Computed values

## orthorhombic BaSiO3 (space group P2_12_12_1, no. 19), conduction electrons
r2SCAN+SOC results
600 K Seebeck coefficient when doped to 1e+18 carriers per cubic centimeter: -479 μV/K
600 K Seebeck coefficient when doped to 1e+19 carriers per cubic centimeter: -284 μV/K
600 K Seebeck coefficient when doped to 1e+20 carriers per cubic centimeter: -115 μV/K

## y-Y2Si2O7, conduction electrons
HSE06+SOC results
600 K Seebeck coefficient when doped to 1e+18 carriers per cubic centimeter: -489 μV/K
600 K Seebeck coefficient when doped to 1e+19 carriers per cubic centimeter: -294 μV/K
600 K Seebeck coefficient when doped to 1e+20 carriers per cubic centimeter: -122 μV/K

## MgHg2CdS4 (space group I-42m), electrons
HSE06+SOC results
600 K Seebeck coefficient when doped to 1e+18 carriers per cubic centimeter: -356 μV/K
600 K Seebeck coefficient when doped to 1e+19 carriers per cubic centimeter: -172 μV/K
600 K Seebeck coefficient when doped to 1e+20 carriers per cubic centimeter: -54 μV/K

## tetragonal Ag2TeF6 (space group P4_2/mnm, no. 136), conduction electrons
r2SCAN+SOC results
600 K Seebeck coefficient when doped to 1e+18 carriers per cubic centimeter: -755 μV/K
600 K Seebeck coefficient when doped to 1e+19 carriers per cubic centimeter: -557 μV/K
600 K Seebeck coefficient when doped to 1e+20 carriers per cubic centimeter: -358 μV/K
600 K Seebeck coefficient when doped to 1e+21 carriers per cubic centimeter: -162 μV/K

## trigonal SrMg2P2 (space group P-3m1, no. 164), conduction electrons
HSE06+SOC results
600 K Seebeck coefficient when doped to 1e+18 carriers per cubic centimeter: -615 μV/K
600 K Seebeck coefficient when doped to 1e+19 carriers per cubic centimeter: -417 μV/K
600 K Seebeck coefficient when doped to 1e+20 carriers per cubic centimeter: -225 μV/K
600 K Seebeck coefficient when doped to 1e+21 carriers per cubic centimeter: -70 μV/K

## monoclinic BaCu2SnS4 (space group C2, no. 5), conduction electrons
HSE06+SOC results
600 K Seebeck coefficient when doped to 1e+18 carriers per cubic centimeter: -455 μV/K
600 K Seebeck coefficient when doped to 1e+19 carriers per cubic centimeter: -261 μV/K
600 K Seebeck coefficient when doped to 1e+20 carriers per cubic centimeter: -100 μV/K
600 K Seebeck coefficient when doped to 1e+21 carriers per cubic centimeter: -39 μV/K

## hexagonal Ba(ClO4)2·3H2O (space group P6_3/m, no. 176), conduction electrons
r2SCAN+SOC results
600 K Seebeck coefficient when doped to 1e+18 carriers per cubic centimeter: -506 μV/K
600 K Seebeck coefficient when doped to 1e+19 carriers per cubic centimeter: -310 μV/K
600 K Seebeck coefficient when doped to 1e+20 carriers per cubic centimeter: -133 μV/K

## rhombohedral CdInSbS (space group R3m, no. 160), conduction electrons
HSE06+SOC results
600 K Seebeck coefficient when doped to 1e+18 carriers per cubic centimeter: -17 μV/K
600 K Seebeck coefficient when doped to 1e+19 carriers per cubic centimeter: -110 μV/K
600 K Seebeck coefficient when doped to 1e+20 carriers per cubic centimeter: -53 μV/K